{"compound": "ScZr2N3", "space_group": "Immm", "method": "rSCAN", "cell volume (Z = 2) [Å³]": 141.6, "volume per atom [Å³]": 11.80}
{"compound": "Ti3TaSi8", "space_group": "C222, orthorhombic", "method": "GGA-PBEsol", "cell volume [Å³]": 333.7, "number of atoms in the cell": 24}
{"compound": "WHf4Se8Te2", "space_group": "P3m1, trigonal", "method": "r²SCAN+rVV10", "cell volume (15 atoms) [Å³]": 379.3}
{"compound": "Mg4SeSTe2", "space_group": "Pm", "method": "LDA", "cell volume [Å³]": 219.7, "number of formula units Z": 1, "volume per atom [Å³]": 27.47}
{"compound": "Cu2ZnGeSe4", "space_group": "I-4", "method": "B3LYP", "cell volume (16 atoms) [Å³]": 373.3, "volume per atom [Å³]": 23.33}
{"compound": "Na2BaPbSb2", "space_group": "Pmc21", "method": "r²SCAN+rVV10", "cell volume (Z = 2) [Å³]": 394.2}
{"compound": "Ga2Ru5Zr2", "space_group": "Cmcm, orthorhombic", "method": "r²SCAN", "cell volume (36 atoms) [Å³]": 546.5, "volume per atom [Å³]": 15.18}
{"compound": "Cd2AsI", "space_group": "P3m1", "method": "PET-OMAD-S+D3(BJ) (machine-learned potential)", "cell volume [Å³]": 124.4, "number of formula units Z": 1, "volume per atom [Å³]": 31.11}
{"compound": "MoCr3Al2C2", "space_group": "P3m1", "method": "HSE", "cell volume (8 atoms) [Å³]": 90.17}
{"compound": "FePd4Cu5", "space_group": "P4/mmm", "method": "r²SCAN", "cell volume (10 atoms) [Å³]": 129.7}
{"compound": "Mg2Cd5S6Se", "space_group": "R3m, rhombohedral", "method": "r²SCAN", "cell volume (hexagonal axes) [Å³]": 1055, "number of formula units Z": 3}
{"compound": "ZrInNiTe3", "space_group": "P21/m, monoclinic", "method": "r²SCAN+rVV10", "cell volume (Z = 2) [Å³]": 325.9, "volume per atom [Å³]": 27.16}
{"compound": "4H-ZnS", "method": "PET-OMat-S (machine-learned potential)", "cell volume (8 atoms) [Å³]": 161.7}
{"compound": "Cu3Te2", "space_group": "Cmcm, orthorhombic", "method": "GGA-PBEsol", "cell volume (20 atoms) [Å³]": 364.3, "volume per atom [Å³]": 18.21}
{"compound": "Au3PdTa2", "space_group": "P4mm, tetragonal", "method": "r²SCAN+SOC", "cell volume [Å³]": 100.7, "number of formula units Z": 1}
{"compound": "Sc5SbP4", "space_group": "Immm", "method": "HSE", "cell volume (20 atoms) [Å³]": 399.1, "volume per atom [Å³]": 19.96}
{"compound": "BaPtAl6", "space_group": "P4/mmm", "method": "r²SCAN", "cell volume (8 atoms) [Å³]": 165.7}
{"compound": "CdPt6Sc5", "space_group": "Immm, orthorhombic", "method": "r²SCAN", "cell volume [Å³]": 422.6, "number of atoms in the cell": 24, "volume per atom [Å³]": 17.61}
{"compound": "rutile SnO2", "space_group": "P42/mnm", "method": "MS-B86bl", "cell volume [Å³]": 74.57, "number of atoms in the cell": 6}
{"compound": "Ru2LaSiAs", "space_group": "I4mm, tetragonal", "method": "AM05", "cell volume [Å³]": 176.1, "number of formula units Z": 2}
{"compound": "Ga15CuSi16O48", "space_group": "Cm, monoclinic", "method": "r²SCAN", "cell volume [Å³]": 1827, "number of formula units Z": 2}
{"compound": "SnAg5", "space_group": "R32, rhombohedral", "method": "AM05", "cell volume (hexagonal axes, 18 atoms) [Å³]": 316.7, "volume per atom [Å³]": 17.60}
{"compound": "TlZn4P3", "space_group": "R-3m, rhombohedral", "method": "r²SCAN", "cell volume (hexagonal axes) [Å³]": 481.0, "number of formula units Z": 3, "volume per atom [Å³]": 20.04}
{"compound": "HfSc2MgCa2O8", "space_group": "P21/c, monoclinic", "method": "HSEsol", "cell volume [Å³]": 637.3, "number of atoms in the cell": 56, "volume per atom [Å³]": 11.38}